First-principles data

cesium cerium cadmium selenide (CsCeCdSe3) (Cmcm) was studied in DFT (LDA), where its volume of the conventional unit cell equals 731.5 Å³ and its number of formula units Z equals 4. Within DFT-r2SCAN, intermetallic Pt5HgZn4 (P4/mmm) is found to have a unit-cell volume (10 atoms) of 148.5 Å³. Within DFT-PBEsol, W2GeSiO8 (Cmmm) is found to have a unit-cell volume of 236.9 Å³, a number of formula units Z of 2 and a volume per atom of 9.871 Å³. 9R-BaRuO3 (R-3m) was studied in DFT-r2SCAN, where its cell volume (hexagonal axes, 45 atoms) equals 621.5 Å³. bismuth molybdenum oxide (Bi6MoO12) (R-3) was studied in DFT-HSE06, where its cell volume (hexagonal axes) equals 887.5 Å³ and its number of formula units Z equals 3. Within EAM (force field), L12 Ni3Fe (Pm-3m) is found to have a conventional cell volume of 44.40 Å³ and a number of formula units Z of 1. CuZn2AlPo4 (I-42m) was studied in r2SCAN+rVV10, where its unit cell volume equals 489.4 Å³, its number of atoms in the cell equals 16 and its volume per atom equals 30.59 Å³. Eu4AmO(BO3)3 (Cm) was studied in DFT-r2SCAN, where its unit cell volume (Z = 2) equals 511.9 Å³. Within r2SCAN+rVV10, Na2TeI6 (P-31c) is found to have a conventional cell volume of 691.7 Å³, a number of atoms in the cell of 18 and a volume per atom of 38.43 Å³. Within DFT-HSE06, chalcopyrite AgAlS2 (I-42d) is found to have a cell volume V of 342.7 Å³ and a number of formula units Z of 4. calcium magnesium oxide (Ca2MgO3) (P-3m1) was studied in N12, where its cell volume equals 71.69 Å³ and its number of formula units Z equals 1. alpha-Li2IrO3 (C2/m) was studied in B3LYP, where its unit cell volume equals 219.1 Å³ and its number of atoms in the cell equals 24. CsBe2SbF8 (P-3) was studied in rev-vdW-DF2, where its unit cell volume (Z = 1) equals 199.9 Å³. Within DFT-PBE, Cs2Cd3P2Se (P6/mmm) is found to have a cell volume V (Z = 1) of 444.0 Å³. Within PBE+D3, Sn (P43212) is found to have a volume of the conventional unit cell (12 atoms) of 373.3 Å³. intermetallic TaNb2Rh3 (P4/mmm) was studied in DFT-HSE06, where its unit cell volume equals 92.67 Å³ and its number of formula units Z equals 1. intermetallic Ag3Cu3Sn2 (Pm) was studied in DFT-PBEsol, where its unit cell volume equals 128.9 Å³ and its number of atoms in the cell equals 8. Within vdW-DF-C09, ScHCl (R-3m) is found to have a unit cell volume (hexagonal axes) of 269.0 Å³, a number of formula units Z of 6 and a volume per atom of 14.95 Å³. Sr4SSe3 (Pmmm) was studied in DFT-r2SCAN, where its volume of the conventional unit cell equals 240.4 Å³ and its number of formula units Z equals 1. Within DFT-PBEsol, cubic perovskite lanthanum aluminate is found to have a volume of the unit cell (Z = 1) of 53.76 Å³. Within r2SCAN+rVV10, VIr3 (Pm-3m) is found to have a cell volume V of 55.32 Å³ and a number of formula units Z of 1. hafnium zirconium nickel antimonide (Hf2ZrNi4Sb4) (I-42m) was studied in DFT-r2SCAN, where its conventional cell volume (22 atoms) equals 437.6 Å³. lithium nickel oxide (C2/m) was studied in r2SCAN+U, where its unit cell volume equals 66.96 Å³ and its number of formula units Z equals 2. Within DFT-PBEsol, PdIn3Zn4 (P4/mmm) is found to have a volume of the conventional unit cell of 145.8 Å³, a number of atoms in the cell of 8 and a volume per atom of 18.22 Å³. Within DFT-r2SCAN, intermetallic Ta3Pt4 (I4/mmm) is found to have a conventional cell volume (14 atoms) of 230.6 Å³ and a volume per atom of 16.47 Å³. holmium gold antimonide (Ho5Au2Sb) (I4/mcm) was studied in DFT-r2SCAN, where its cell volume (Z = 4) equals 824.3 Å³ and its volume per atom equals 25.76 Å³. zirconium cobalt silicide (ZrCoSi) (Pnma) was studied in DFT-PBEsol, where its unit cell volume equals 172.5 Å³ and its number of atoms in the cell equals 12. Ba4Ge2Te5Se3 (P1) was studied in r2SCAN+rVV10, where its cell volume V equals 487.5 Å³ and its number of formula units Z equals 1. Within r2SCAN+D3(BJ), RbSrH2F (P4/mmm) is found to have a unit cell volume (5 atoms) of 106.2 Å³. Within DFT-PBE, strontium nitride fluoride (R-3m) is found to have a cell volume V (hexagonal axes) of 233.7 Å³ and a number of atoms in the cell of 12. Within DFT-PBEsol, intermetallic MoPd5 (P-62m) is found to have a unit-cell volume (Z = 1) of 87.19 Å³. Within SG4, tungsten digermanide (P6222) is found to have a unit cell volume (Z = 3) of 134.2 Å³.